Simulation summary

formula, space group, case, functional, remark, result
LaAg₈Al₄, I4/mmm, -, r2SCAN, -, bulk modulus K 97 GPa
Imma Zn2SnO4(001) [spinel (100)] on P42/mnm GeO2(110), -, -, r²SCAN+rVV10 with HSE06 band edges, -, valence band offset (Zn₂SnO₄ relative to GeO₂) 0.85 eV; conduction band offset (Zn₂SnO₄ relative to GeO₂) -0.09 eV
Pt₁₂Zn₃Ga, P4/mmm, -, r2SCAN, -, wavelength of the reflectance dip 660 nm; reflectance at the dip 58 %
ScHf₃C₂Te₂, P3̄m1, P3̄m1 atomic arrangement with 0% mixed pairs, PBEsol, -, "near-Fermi-level density of states (DOS, window half-width ≈ 0.4 eV) 0.285 states/eV per atom; ΔE relative to the P3m1 configuration 6.715 meV per atom"
Cs₂LiCuCl₄, Fddd, -, r²SCAN+rVV10, -, main component V_zz of the EFG tensor at Cs -4.46 ×10²¹ V/m²; Cs-site field-gradient asymmetry parameter 0.95; absolute value of the nuclear quadrupole coupling constant of cesium 0.370 MHz; highest nuclear quadrupole resonance frequency of cesium 0.072 MHz; main component V_zz of the EFG tensor at Li -0.008 ×10²¹ V/m²; Li-site field-gradient asymmetry parameter 0.29
Li3YBi2Se6, C2/m, -, r2SCAN, -, r²SCAN energy gap without spin-orbit interaction 2.04 eV
In₂TeS₄, C2/m, (001) in-plane biaxial strain of -1.5%, LDA, -, lowest optical phonon frequency at Γ (imaginary shown as negative) 41.74 cm^-1
LaPdBi, F4̄3m, CB electrons, HSE06 with spin–orbit coupling, -, maximum PF/τ at 300 K 22 ×10¹⁰ W/(m K² s); maximum PF/τ at 600 K 52 ×10¹⁰ W/(m K² s); maximum PF/τ at 900 K 84 ×10¹⁰ W/(m K² s)
BaCu₂S₂, P3̄m1, -, r2SCAN, -, distance between the nearest copper and sulfur atoms 2.38 Å; distance between the nearest barium and sulfur atoms 3.10 Å
SrCaGe₂N₄, I4̄, -, r²SCAN with spin–orbit coupling, -, electronic band gap at the r2SCAN+SOC level 3.20 eV
HfFe₅, F4̄3m, -, PBEsol, without LO-TO splitting, maximum zone-center phonon frequency (no LO-TO splitting) 422 cm^-1
ordered Si₀.₇₅Ge₀.₂₅C, Amm2, under 3 GPa, HSE06, -, calculated minimum direct band gap 3.566 eV